{"compound": "MoSe₂(0001) (P6₃/mmc) covered by Ge₃N₄(101̄0) (P31c)", "method": "r2SCAN+rVV10", "separation work [J m-2]": 0.560, "shortest interatomic distance across the interface [Å]": 2.54, "potential step due to the interface dipole [eV]": 1.12}
{"compound": "AlSe₂H", "space_group": "Pca2₁", "method": "diffusion Monte Carlo on cohesion (with LDA's fixed nodes)", "E_coh (DMC) [eV/atom]": 3.41}
{"compound": "GeVO₅P", "space_group": "P1̄", "method": "r2SCAN+U", "ΔHf [eV/atom]": -2.2}
{"compound": "GaCo₂Sc", "space_group": "P4/mmm", "method": "DFT (r2SCAN)", "avg. Bader charge (Sc) [e]": 1.43, "avg. Bader charge (Co) [e]": -0.60, "avg. Bader charge (Ga) [e]": -0.23}
{"compound": "SnCs₂Cl₂I₂", "space_group": "I4/mmm", "system": "+0.8% biaxial strain in the (100) plane", "method": "DFT (r2SCAN)", "minimum optical phonon frequency ω_min at the Γ point (imaginary modes negative) [1/cm]": -81.29}
{"compound": "CoZn₂O₄", "space_group": "P4₁22", "method": "r2SCAN+U", "largest local spin moment inside an integration sphere [μB]": 1.00, "average spin splitting within 1 eV below the valence band maximum [eV]": 0.031, "mean spin-splitting energy over the first 1 eV of the unoccupied bands [eV]": 0.020, "altermagnetic stabilisation energy, min E_other − min EAM [meV per magnetic atom]": 1.1}
{"compound": "Ta₇Cu₃O₁₉", "space_group": "P6₃/m", "method": "DFT (r2SCAN)", "electronic dielectric constant": 6.07, "ionic dielectric constant": 50.6, "n": 2.46, "optical anisotropy Δn": 0.078, "reflectivity below the band gap": 0.179, "electronic polarizability volume [Å³ per formula unit]": 50.9}
{"compound": "SbSiSe", "space_group": "P1̄", "method": "r2SCAN+rVV10", "shear modulus [GPa]": 13, "Young modulus [GPa]": 31}
{"compound": "SrBiGaO5", "space_group": "C2/c", "system": "electrons", "method": "HSE06 with spin–orbit coupling", "S at carrier concentration 1e+18 cm⁻³ and T = 900 K [uV/K]": -514, "S at carrier concentration 1e+19 cm⁻³ and T = 900 K [uV/K]": -318, "S at carrier concentration 1e+20 cm⁻³ and T = 900 K [uV/K]": -142}
{"compound": "InCuLi₂F₈", "space_group": "Cmmm", "method": "r2SCAN shifted to the HSE06 gap", "long-wavelength index of refraction": 1.57, "electronic dielectric constant": 2.48, "refractive index at 589 nm": 1.61, "double refraction at long wavelengths": 0.089, "optical anisotropy Δn (589 nm)": 0.108, "Abbe number": 22}
{"compound": "Bi4MgTe7", "space_group": "P-3m1", "method": "r2SCAN and r2SCAN+rVV10", "electronic dielectric constant": 19.3, "ionic dielectric constant": 39.2, "n": 4.39, "optical anisotropy Δn": 0.746, "reflectivity below the band gap": 0.395, "electronic polarizability volume [Å³ per formula unit]": 82.6}
{"compound": "PtGe₂Te₂Se₂", "space_group": "C2/m", "method": "r2SCAN+rVV10", "bulk modulus [GPa]": 36}